Simulation summary

formula & space group & case & functional & lattice thermal conductivity along c at 100 K by the Boltzmann equation in HSE06 [W/(m K)] \\
\hline
tetragonal AgIn₂SbTe₂ & I-4m2, tetragonal & temperature: 100 & HSE & 8.23 \\